Computed values

## In2ZrBr6 (space group P4/mnc), electrons
r²SCAN + SOC results
Seebeck coefficient α for a doping density of 1e+18/cm³ at 900 K: -747 μV K⁻¹
Seebeck coefficient α for a doping density of 1e+19/cm³ at 900 K: -548 μV K⁻¹
Seebeck coefficient α for a doping density of 1e+20/cm³ at 900 K: -351 μV K⁻¹
Seebeck coefficient α for a doping density of 1e+21/cm³ at 900 K: -161 μV K⁻¹

## La3SiN4F (space group Pnma), holes
r²SCAN + SOC results
Seebeck coefficient α for a doping density of 1e+18/cm³ at 900 K: 742 μV K⁻¹
Seebeck coefficient α for a doping density of 1e+19/cm³ at 900 K: 543 μV K⁻¹
Seebeck coefficient α for a doping density of 1e+20/cm³ at 900 K: 345 μV K⁻¹
Seebeck coefficient α for a doping density of 1e+21/cm³ at 900 K: 143 μV K⁻¹

## lithium tantalum oxide (Li5TaO5) (space group C2/c), positive charge carriers (holes)
r²SCAN + SOC results
Seebeck coefficient α for a doping density of 1e+18/cm³ at 900 K: 859 μV K⁻¹
Seebeck coefficient α for a doping density of 1e+19/cm³ at 900 K: 661 μV K⁻¹
Seebeck coefficient α for a doping density of 1e+20/cm³ at 900 K: 462 μV K⁻¹
Seebeck coefficient α for a doping density of 1e+21/cm³ at 900 K: 264 μV K⁻¹

## tin tantalum fluoride (SnTaF7) (space group P21/m), positive charge carriers (holes)
HSE06 + SOC results
Seebeck coefficient α for a doping density of 1e+18/cm³ at 900 K: 825 μV K⁻¹
Seebeck coefficient α for a doping density of 1e+19/cm³ at 900 K: 626 μV K⁻¹
Seebeck coefficient α for a doping density of 1e+20/cm³ at 900 K: 428 μV K⁻¹
Seebeck coefficient α for a doping density of 1e+21/cm³ at 900 K: 226 μV K⁻¹

## barium strontium telluride (BaSrTe2) (space group R-3m), positive charge carriers (holes)
r²SCAN + SOC results
Seebeck coefficient α for a doping density of 1e+18/cm³ at 900 K: 630 μV K⁻¹
Seebeck coefficient α for a doping density of 1e+19/cm³ at 900 K: 433 μV K⁻¹
Seebeck coefficient α for a doping density of 1e+20/cm³ at 900 K: 243 μV K⁻¹
Seebeck coefficient α for a doping density of 1e+21/cm³ at 900 K: 98 μV K⁻¹

## lithium lanthanum tetraphosphate (space group C2/c), electrons as charge carriers
r²SCAN + SOC results
remark: The electrons are so heavy that they may hop rather than move in bands, which the calculation assumes
Seebeck coefficient α for a doping density of 1e+18/cm³ at 900 K: -882 μV K⁻¹
Seebeck coefficient α for a doping density of 1e+19/cm³ at 900 K: -683 μV K⁻¹
Seebeck coefficient α for a doping density of 1e+20/cm³ at 900 K: -485 μV K⁻¹
Seebeck coefficient α for a doping density of 1e+21/cm³ at 900 K: -284 μV K⁻¹

## barium platinum silicide (BaPtSi) (space group P213), electrons as charge carriers
r²SCAN + SOC results
remark: The undoped crystal's own electrons and holes change the coefficient by 10 μV/K or more up to 10²¹ per cm³ at 300 K, up to 10²¹ at 600 K and up to 10²¹ at 900 K, and the second set's often at heavier doping and lower temperature too. Those values, of which some even have their sign reversed, hang on the overlap, and on giving electrons and holes the same relaxation time. HSE06 gives these bands no gap
Seebeck coefficient α for a doping density of 1e+18/cm³ at 900 K: 14 μV K⁻¹
Seebeck coefficient α for a doping density of 1e+19/cm³ at 900 K: 14 μV K⁻¹
Seebeck coefficient α for a doping density of 1e+20/cm³ at 900 K: 14 μV K⁻¹
Seebeck coefficient α for a doping density of 1e+21/cm³ at 900 K: 8 μV K⁻¹

## NH4CsF2 (space group Pnma), positive charge carriers (holes)
HSE06 + SOC results
remark: The holes are so heavy that they may hop rather than move in bands, which the calculation assumes
Seebeck coefficient α for a doping density of 1e+18/cm³ at 900 K: 879 μV K⁻¹
Seebeck coefficient α for a doping density of 1e+19/cm³ at 900 K: 680 μV K⁻¹
Seebeck coefficient α for a doping density of 1e+20/cm³ at 900 K: 482 μV K⁻¹
Seebeck coefficient α for a doping density of 1e+21/cm³ at 900 K: 286 μV K⁻¹

## scheelite-type hafnium germanate, positive charge carriers (holes)
r²SCAN + SOC results
Seebeck coefficient α for a doping density of 1e+18/cm³ at 900 K: 878 μV K⁻¹
Seebeck coefficient α for a doping density of 1e+19/cm³ at 900 K: 680 μV K⁻¹
Seebeck coefficient α for a doping density of 1e+20/cm³ at 900 K: 482 μV K⁻¹
Seebeck coefficient α for a doping density of 1e+21/cm³ at 900 K: 284 μV K⁻¹

## calcite-type InBO3 (space group R-3c), electrons
r²SCAN + SOC results
Seebeck coefficient α for a doping density of 1e+18/cm³ at 900 K: -537 μV K⁻¹
Seebeck coefficient α for a doping density of 1e+19/cm³ at 900 K: -340 μV K⁻¹
Seebeck coefficient α for a doping density of 1e+20/cm³ at 900 K: -158 μV K⁻¹

## lithium niobate-type zinc metagermanate, electrons as charge carriers
HSE06 + SOC results
Seebeck coefficient α for a doping density of 1e+18/cm³ at 900 K: -469 μV K⁻¹
Seebeck coefficient α for a doping density of 1e+19/cm³ at 900 K: -275 μV K⁻¹
Seebeck coefficient α for a doping density of 1e+20/cm³ at 900 K: -108 μV K⁻¹

## Sr5CaO6 (space group C2/m), electrons
HSE06 + SOC results
Seebeck coefficient α for a doping density of 1e+18/cm³ at 900 K: -658 μV K⁻¹
Seebeck coefficient α for a doping density of 1e+19/cm³ at 900 K: -460 μV K⁻¹
Seebeck coefficient α for a doping density of 1e+20/cm³ at 900 K: -265 μV K⁻¹
Seebeck coefficient α for a doping density of 1e+21/cm³ at 900 K: -94 μV K⁻¹

## Nb9VO25 (space group I-4), electrons
r²SCAN + SOC results
Seebeck coefficient α for a doping density of 1e+18/cm³ at 900 K: -682 μV K⁻¹
Seebeck coefficient α for a doping density of 1e+19/cm³ at 900 K: -484 μV K⁻¹
Seebeck coefficient α for a doping density of 1e+20/cm³ at 900 K: -287 μV K⁻¹
Seebeck coefficient α for a doping density of 1e+21/cm³ at 900 K: -112 μV K⁻¹

## barium yttrium oxide (Ba2Y2O5) (space group C2/m), electrons as charge carriers
HSE06 + SOC results
Seebeck coefficient α for a doping density of 1e+18/cm³ at 900 K: -654 μV K⁻¹
Seebeck coefficient α for a doping density of 1e+19/cm³ at 900 K: -456 μV K⁻¹
Seebeck coefficient α for a doping density of 1e+20/cm³ at 900 K: -262 μV K⁻¹
Seebeck coefficient α for a doping density of 1e+21/cm³ at 900 K: -100 μV K⁻¹

## γ′-gallium(II) selenide, electrons as charge carriers
HSE06 + SOC results
Seebeck coefficient α for a doping density of 1e+18/cm³ at 900 K: -553 μV K⁻¹
Seebeck coefficient α for a doping density of 1e+19/cm³ at 900 K: -368 μV K⁻¹
Seebeck coefficient α for a doping density of 1e+20/cm³ at 900 K: -230 μV K⁻¹
Seebeck coefficient α for a doping density of 1e+21/cm³ at 900 K: -110 μV K⁻¹

## Mg4Se3S (space group Pmn21), positive charge carriers (holes)
HSE06 + SOC results
Seebeck coefficient α for a doping density of 1e+18/cm³ at 900 K: 736 μV K⁻¹
Seebeck coefficient α for a doping density of 1e+19/cm³ at 900 K: 538 μV K⁻¹
Seebeck coefficient α for a doping density of 1e+20/cm³ at 900 K: 342 μV K⁻¹
Seebeck coefficient α for a doping density of 1e+21/cm³ at 900 K: 160 μV K⁻¹

## RhSbO4 (space group I41md), electrons as charge carriers
r²SCAN + SOC results
remark: The undoped crystal's own electrons and holes change the coefficient by 10 μV/K or more up to 10¹⁹ per cm³ at 900 K, and the second set's often at heavier doping and lower temperature too. Those values hang on the gap, and on giving electrons and holes the same relaxation time. r2SCAN usually makes a gap too narrow. HSE06 gives these bands a gap of 1.98 eV
Seebeck coefficient α for a doping density of 1e+18/cm³ at 900 K: -392 μV K⁻¹
Seebeck coefficient α for a doping density of 1e+19/cm³ at 900 K: -354 μV K⁻¹
Seebeck coefficient α for a doping density of 1e+20/cm³ at 900 K: -194 μV K⁻¹
Seebeck coefficient α for a doping density of 1e+21/cm³ at 900 K: -122 μV K⁻¹

## silver bismuth indium sulfide (AgBi2InS5) (space group Cmc21), positive charge carriers (holes)
r²SCAN + SOC results
remark: The undoped crystal's own electrons and holes change the coefficient by 10 μV/K or more up to 10¹⁸ per cm³ at 900 K, and the second set's often at heavier doping and lower temperature too. Those values hang on the gap, and on giving electrons and holes the same relaxation time. r2SCAN usually makes a gap too narrow. HSE06 gives these bands a gap of 1.51 eV
Seebeck coefficient α for a doping density of 1e+18/cm³ at 900 K: 407 μV K⁻¹
Seebeck coefficient α for a doping density of 1e+19/cm³ at 900 K: 490 μV K⁻¹
Seebeck coefficient α for a doping density of 1e+20/cm³ at 900 K: 297 μV K⁻¹
Seebeck coefficient α for a doping density of 1e+21/cm³ at 900 K: 105 μV K⁻¹

## AgGaSeS (space group I212121), electrons
r²SCAN + SOC results
Seebeck coefficient α for a doping density of 1e+18/cm³ at 900 K: -397 μV K⁻¹
Seebeck coefficient α for a doping density of 1e+19/cm³ at 900 K: -210 μV K⁻¹
Seebeck coefficient α for a doping density of 1e+20/cm³ at 900 K: -75 μV K⁻¹

## strontium gold tin sulfide (SrAu2SnS4) (space group I222), electrons as charge carriers
r²SCAN + SOC results
Seebeck coefficient α for a doping density of 1e+18/cm³ at 900 K: -529 μV K⁻¹
Seebeck coefficient α for a doping density of 1e+19/cm³ at 900 K: -342 μV K⁻¹
Seebeck coefficient α for a doping density of 1e+20/cm³ at 900 K: -165 μV K⁻¹
Seebeck coefficient α for a doping density of 1e+21/cm³ at 900 K: -68 μV K⁻¹

## BiSb3Te6 (space group R-3m), electrons as charge carriers
HSE06 + SOC results
Seebeck coefficient α for a doping density of 1e+18/cm³ at 900 K: 34 μV K⁻¹
Seebeck coefficient α for a doping density of 1e+19/cm³ at 900 K: -7 μV K⁻¹
Seebeck coefficient α for a doping density of 1e+20/cm³ at 900 K: -110 μV K⁻¹

## Sr2SnO4 (space group P42/ncm), electrons
r²SCAN + SOC results
Seebeck coefficient α for a doping density of 1e+18/cm³ at 900 K: -522 μV K⁻¹
Seebeck coefficient α for a doping density of 1e+19/cm³ at 900 K: -326 μV K⁻¹
Seebeck coefficient α for a doping density of 1e+20/cm³ at 900 K: -147 μV K⁻¹

## YBS3 (space group P21/c), positive charge carriers (holes)
HSE06 + SOC results
Seebeck coefficient α for a doping density of 1e+18/cm³ at 900 K: 746 μV K⁻¹
Seebeck coefficient α for a doping density of 1e+19/cm³ at 900 K: 548 μV K⁻¹
Seebeck coefficient α for a doping density of 1e+20/cm³ at 900 K: 351 μV K⁻¹
Seebeck coefficient α for a doping density of 1e+21/cm³ at 900 K: 162 μV K⁻¹

## silver tin fluoride (Ag2SnF6) (space group P42/mnm), electrons as charge carriers
HSE06 + SOC results
Seebeck coefficient α for a doping density of 1e+18/cm³ at 900 K: -552 μV K⁻¹
Seebeck coefficient α for a doping density of 1e+19/cm³ at 900 K: -355 μV K⁻¹
Seebeck coefficient α for a doping density of 1e+20/cm³ at 900 K: -171 μV K⁻¹